crystal, symmetry, system, method, result, lab value
C10H18N2O2, P-1, -, r2SCAN+rVV10, stiffness matrix element C45 -1.1 GPa; stiffness matrix element C46 0.9 GPa; stiffness matrix element C56 1.0 GPa, -
CoP2, P21/c, holes, HSE06+SOC, S at carrier concentration 1e+18 cm⁻³ and T = 300 K 473 uV/K; S at carrier concentration 1e+19 cm⁻³ and T = 300 K 284 uV/K; S at carrier concentration 1e+20 cm⁻³ and T = 300 K 150 uV/K; S at carrier concentration 1e+21 cm⁻³ and T = 300 K 56 uV/K, -
MgTaRh2, I4/mmm, -, GGA-PBEsol, average DOS within approximately ±0.2 eV of the Fermi level 0.366 states/eV per atom; mean carrier speed at the Fermi energy 5.387 10⁵ m/s; G_VRH 79.11 GPa; Hill Young's modulus E_H 210.3 GPa; C11 279.9 GPa; C12 149.6 GPa, -
monoclinic HfSe₃ (001) covered by rhombohedral RbSmS₂ (0001), -, -, r2SCAN+rVV10, separation work 0.35 J/m²; shortest nearest-neighbor distance across the interface 3.43 Å; dipole-induced potential shift at the interface -3.15 eV, -
YSc2N3, P-3m1, at 600 K, r²SCAN, wavenumber below which modes carry 50% of the heat in a polycrystal with 100 nm grains 157 cm^-1; wavenumber below which modes carry 90% of the heat in a polycrystal with 100 nm grains 395 cm^-1, -
CaMn(PO₄)₂, "P3̄, No. 147", -, r2SCAN+U, d_NN(P–O) 1.51 Å; d_NN(Mn–O) 1.88 Å; d_NN(Ca–O) 2.72 Å, -
La₂B₄O₉, "P1̄, No. 2", -, r²SCAN, formation energy relative to the convex hull 5 meV atom⁻¹; cohesive energy 6.98 eV/atom; ρ 4.98 g/cm³, -
Ba₂In₂Sb₂P, "P1̄, No. 2", -, r2SCAN+rVV10, electric field gradient V_zz at P 8.59 ×10²¹ V/m²; asymmetry parameter η of the P EFG tensor 0.12, -
Li₂PbNpS₄, "P2/m, No. 10", -, r²SCAN, formation enthalpy -1.42 eV/atom, -
ThPt4Ga6, P-6m2, -, r²SCAN, formation energy E_f of the most favorable swap defect between two different elements 1.05 eV, -
Ba₂YInS₅, "Cmc2₁, No. 36", -, r2SCAN+rVV10 and r2SCAN, "maximum thickness-shear electromechanical coupling coefficient k² 1.2 %; maximum e_31,f of a clamped film 0.24 C m⁻²; (e_31,f²/ε)_max 0.57 GPa", -
ScZrZn2, P4/mmm, -, GGA-PBEsol, cell volume per atom 17.9 Å^3/atom, -
nickel manganite, "Fdd2, No. 43", -, r2SCAN+U, "hole eff. mass (b direction) 1.6 m_0; a-axis hole mass m_h,a 3.2 m_0; hole effective mass along the c axis 15 m_0", -
NiIr₂, "C2/m, No. 12", -, r²SCAN, G-modulus 125 GPa; Young's modulus 331 GPa; Poisson's ratio (μ) 0.32; ρ 18.6 g/cm³; bulk modulus 305 GPa; A^U 0.39, -
La2Sc2Si2O, I4/mmm, -, r²SCAN, reflectivity at 450 nm 41 %; reflectivity at 550 nm 42 %; reflectivity at 633 nm 46 %; reflectivity at 650 nm 47 %, -
antifluorite magnesium stannide, "Fm3̄m, No. 225", -, vdW-DF3-opt2, cell length a 6.767 Å, a = 6.75 Å (antifluorite)